Crystal  Space group  Functional  Result
monoclinic Li2CdThTe4  P2/m  GGA-PBEsol  volume of the conventional unit cell (Z = 1) 222.5 Å³; volume per atom 27.82 Å³
orthorhombic Fr2Ag2TiTe4  C222  GGA-PBEsol  conventional cell volume (Z = 2) 629.6 Å³
monoclinic RbKCu4Cl4I2  Pm  PET-MAD-S 1.6 (machine-learned potential)  cell volume 318.6 Å³; number of formula units Z 1
monoclinic HfZr2TaSe8  P2/m  optB88-vdW  unit cell volume (Z = 1) 300.1 Å³; volume per atom 25.01 Å³
rhombohedral SrLaCuMnO6  R3  r2SCAN+U  unit-cell volume (hexagonal axes) 341.1 Å³; number of atoms in the cell 30
Ru3Ir2Cu2  R-3m  r²SCAN  unit cell volume (hexagonal axes) 280.2 Å³; number of formula units Z 3
tetragonal GeV2O7  P-421m  r2SCAN+rVV10  unit cell volume (20 atoms) 281.0 Å³
tetragonal NiPtSi  P4/nmm  r²SCAN  cell volume 75.91 Å³; number of formula units Z 2